At the a study of an altermagnet's splitting in HSE06 (with r2SCAN's k-mesh correction) level, Cu2CrO5 in I41/a (remark: from a coarse k-mesh) shows a mean altermagnetic splitting in HSE06 of 0.088 eV.
At the HSE06 + SOC level, conduction-band electrons in Ba₂OP₂Sr₂ in I4/mmm, #139 shows a Seebeck coefficient at 600 K (doping 1e+18 per cm³) of -449 μV/K, a Seebeck coefficient at 600 K (doping 1e+19 per cm³) of -256 μV/K and a Seebeck coefficient at 600 K (doping 1e+20 per cm³) of -98 μV/K.
At the r²SCAN level, Mg2Pd4AuTe in R-3m shows an electrons per atom (filled shells, Pd 4d) of 9.5, a band centre from the Fermi level (filled shells, Pd 4d) of -2.97 eV, an electrons per atom (filled shells, Au 5d) of 9.8, a band centre from the Fermi level (filled shells, Au 5d) of -4.36 eV, an electrons per atom (filled shells, Te 5s) of 1.8 and a band centre from the Fermi level (filled shells, Te 5s) of -12.67 eV.
At the r²SCAN level, CuMnNbS₄ in Imma, #74 shows a plasma frequency of 2.39 eV, a rms Fermi velocity of 3.36 ×10⁵ m/s, a resistivity times mean free path of 30.3 ×10⁻¹⁶ Ω m², a lowest plasma frequency of 2.07 eV, a highest plasma frequency of 2.73 eV and a resistivity times mean free path along best axis of 23.6 ×10⁻¹⁶ Ω m².
According to r²SCAN, the (10-10) surface of Cr3AlC2 in P63/mmc (remark: on (10−10), with the saddle 0.16 eV below the gas) has a barrier to splitting gaseous H2 in r2SCAN of 0 eV.
At the r2SCAN+U level, AgFNiO₄S in P1̄, #2 shows a theoretical least direct gap of 3.42 eV.
At the r²SCAN level, NiPt₆Si₂ in C2/m, #12 shows a unscreened plasma energy of free electrons of 4.65 eV, a least unscreened plasma energy over polarisations of 4.21 eV, a lowest plasmon of 17.50 eV, a plasmonic quality −ε1/ε2 at 633 nm of 0.43, a sunlight absorbed by an opaque piece of 35 % and a daylight through a 10 nm film of 22 %.
At the HSE level, WMo3Se2S6 in P-6m2 shows an electronic permittivity of 11.4, a refractive index of 3.38, a birefringence of 1.414, a reflectance below the gap of 0.295 and an electronic polarisability of 41.6 Å³ per formula unit.
According to r²SCAN, Mg₄N₄Ti in P1̄, #2 (at a temperature of 600 K) has a lattice thermal conductivity within one 100 nm grain (a) of 4.9 W/(m K), a lattice thermal conductivity within one 100 nm grain (b) of 5.1 W/(m K) and a lattice thermal conductivity within one 100 nm grain (c) of 4.7 W/(m K).
At the r2SCAN+rVV10 level, a random alloy of Cd0.625Pb0.375S in P63/mmc (remark: The cell didn't keep the structure that is given, since the atoms of one kind of site moved 0.66 Å together, its atoms lie 0.49 Å (rms) from their sites and it was strained by 34%, so its values are those of a distorted form) shows a formation energy of -0.7 eV/atom.
At the r²SCAN level, V7W6 in R-3m shows a mean interband ε2 from 800 to 2500 nm of 47.
At the r²SCAN level, As₂MoS in C2/m, #12 shows an elastic constant (C44) of 52.0 GPa, an elastic constant (C55) of 34.5 GPa, an elastic constant (C66) of 28.9 GPa, an elastic constant (C15) of -1.3 GPa, an elastic constant (C25) of -7.7 GPa and an elastic constant (C35) of -11.3 GPa.